Computed values

crystal	space group	case	lab value	theory	remark	result
lanthanum aluminum oxide (LaAlO₃)	Imma	-	-	r²SCAN	-	vibrational entropy (50 K) 5.0 J/(mol K); vibrational entropy (100 K) 20.5 J/(mol K); vibrational entropy (200 K) 57.0 J/(mol K); vibrational entropy (298 K) 90.0 J/(mol K); vibrational entropy (600 K) 164.0 J/(mol K); vibrational entropy (1000 K) 224.5 J/(mol K)
AgZnRh₄Sc₂B	I4mm	-	-	PBEsol+DMFT	-	electronic heat capacity coefficient γ 3.582 mJ/(mol K²)
iron gold antimonide (FeAuSb₄)	P2₁/c	(010) slab, 12.8 Å film	-	PBEsol+DMFT	-	electronic heat capacity coefficient γ 9.000 mJ/(mol K²)
Hf4N5	I4/m	-	-	r²SCAN, harmonic	-	ratio of the lowest phonon gap's upper edge to its lower (1 if there is no gap) by r2SCAN 1.4; zero-point energy by r2SCAN 63.7 meV per atom; vibrational entropy at 298 K by r2SCAN 190.8 J/(mol K)
Ru4Co5	I4/mmm	-	-	PBEsol+DMFT	-	electronic heat capacity coefficient γ 44.946 mJ/(mol K²)
bismuth titanium oxide (Bi₄Ti₃O₁₂)	I-43d	-	-	r²SCAN+U, harmonic	-	ratio of the lowest phonon gap's upper edge to its lower (1 if there is no gap) by r2SCAN+U 1.39; zero-point energy by r2SCAN+U 60.7 meV per atom; vibrational entropy at 298 K by r2SCAN+U 471 J/(mol K)
layered perovskite Ti₂Ca₃O₇	-	-	heat capacity 239.59 J/(mol K) (298 K)	r²SCAN	-	isochoric heat capacity (50 K) 26 J/(mol K); isochoric heat capacity (100 K) 92 J/(mol K); isochoric heat capacity (200 K) 190 J/(mol K); isochoric heat capacity (298 K) 235 J/(mol K); isochoric heat capacity (600 K) 280 J/(mol K); isochoric heat capacity (1000 K) 292 J/(mol K)
Ti2HfCN2	I4/mmm	-	-	PET-OMAD-S (machine-learned potential)	-	lowest optical phonon at the zone centre (negative if imaginary) 172.3 cm⁻¹; mean linear thermal expansion coefficient at 300 K 6.930 10⁻⁶/K; mean Grüneisen parameter at 300 K 1.772; heat capacity at constant pressure at 300 K 113.64 J/(mol K); entropy at 298.15 K 105.66 J/(mol K)
intermetallic VWNiIr	Pmmm	-	-	r²SCAN	-	energy above hull 57 meV/atom; cohesive energy 6.38 eV/atom; states at Fermi level 0.53 per eV per atom; unenhanced Sommerfeld coefficient 5.04 mJ/(mol K²); density 15.16 g/cm³; formation energy with spin-orbit coupling -0.271 eV/atom
amorphous Nb94Ta6 oxide	-	-	-	r²SCAN+rVV10	a learned potential made the glass; the cells have voids	vibrational entropy at 300 K 2.39 k_B per atom; zero-point energy 71.4 meV/atom
rhodium copper telluride (RhCuTe₄)	P2/m	-	-	PBEsol+DMFT	-	electronic heat capacity coefficient γ 4.896 mJ/(mol K²)
TlBa2(OH)7	C2/c	-	-	r²SCAN	-	vibrational entropy (50 K) 42 J/(mol K); vibrational entropy (100 K) 112 J/(mol K); vibrational entropy (200 K) 240 J/(mol K); vibrational entropy (298 K) 340 J/(mol K); vibrational entropy (600 K) 552 J/(mol K); vibrational entropy (1000 K) 729 J/(mol K)